{"formula": "Sc₃ZrN₄", "sg": "Cmmm", "xc": "G₀W₀@r²SCAN", "remark": "a lower bound", "G0W0 quasiparticle lifetime of holes 2 eV below the Fermi level [fs]": 32.9, "hole λ_inel (2 eV, G₀W₀) [nm]": 14.6}